DFT results

Y2Ni2Ag (space group Cmmm, No. 65) | r²SCAN | convex hull distance ΔE_hull 0.0 meV atom⁻¹ | cohesive energy per atom 4.45 eV atom⁻¹ | density of states at the Fermi level 0.77 per eV per atom | bare electronic specific heat coefficient γ 9.05 mJ/(mol K²) | ρ 6.87 g cm⁻³
Sr3Ga3Al8 (space group Immm) | r²SCAN | convex hull distance ΔE_hull 128 meV atom⁻¹ | cohesive energy per atom 3.28 eV atom⁻¹ | density of states at the Fermi level 0.34 per eV per atom | bare electronic specific heat coefficient γ 11.2 mJ/(mol K²) | ρ 3.73 g cm⁻³
BaMn(PO4)2 (space group P-3, No. 147) | r2SCAN+U | phonon entropy S_ph(50 K) 14 J/(mol K) | phonon entropy S_ph(100 K) 52 J/(mol K) | phonon entropy S_ph(200 K) 131 J/(mol K) | phonon entropy S_ph(298 K) 200 J/(mol K) | phonon entropy S_ph(600 K) 362 J/(mol K) | phonon entropy S_ph(1000 K) 502 J/(mol K)
BaPd5Au7 (space group Imm2, No. 44) | r²SCAN | convex hull distance ΔE_hull 53 meV atom⁻¹ | cohesive energy per atom 3.84 eV atom⁻¹ | density of states at the Fermi level 0.41 per eV per atom | bare electronic specific heat coefficient γ 12.5 mJ/(mol K²) | ρ 14.15 g cm⁻³ | ΔE_f with SOC -0.257 eV atom⁻¹